First-principles data

| Compound | Symmetry | Case | Method | Result |
|---|---|---|---|---|
| MnGaIrO6 | C2/c | at 600 K | r2SCAN+U | a-axis phonon thermal conductivity κ$_{ph}$ 4.7 W m-1 K-1; LTC along the b-axis 5.2 W m-1 K-1; κ$_{lat}$ (c axis) 3.9 W m-1 K-1 |
| BaMgSe2 | Pnma | at 300 K | r2SCAN+rVV10 | κ$_{lat}$ 1.3 W m-1 K-1; k$_L$ (no isotope scattering) 1.3 W m-1 K-1; lattice thermal conductivity κ$_L$ for 100 nm grains 1.1 W m-1 K-1; lattice thermal diffusivity (D$_{lat}$) 0.91 mm²/s; volumetric heat capacity at constant volume 1.41 MJ/(m³ K); heat-capacity-weighted anharmonic linewidth-to-frequency ratio in percent 4.0 |
| Zn3Ga2Cr12S24 | I-4m2 | at 300 K | r²SCAN | a-axis phonon thermal conductivity κ$_{ph}$ 17 W m-1 K-1; LTC along the b-axis 17 W m-1 K-1; κ$_{lat}$ (c axis) 14 W m-1 K-1 |